## triclinic copper tungstate in P-1, neutral missing O atom (V(O)), Wyckoff position 2i (0.28, 0.95, 0.91), O-rich limit
DFT-r2SCAN results
formation energy E_f: 3.1 eV

## Ca3AuAl3Ge2 in P31m, neutral Al antisite on the Ca site (Al(Ca)), 27-atom host supercell, chemical potentials taken from the elemental phases
DFT-PBEsol results
formation energy E_f: 2.0 eV

## Be2SeS in I-42d, neutral S vacancy, S-rich
DFT-r2SCAN results
formation energy E_f: 5.5 eV

## Ag3PSe4 in P-43n, neutral missing P atom (V(P)), 32-atom host supercell, chemical potentials taken from the elemental phases
DFT-PBEsol results
remark: doubtful: the cell's symmetry or starting geometry may have kept it from a lower structure
formation energy E_f: 2.2 eV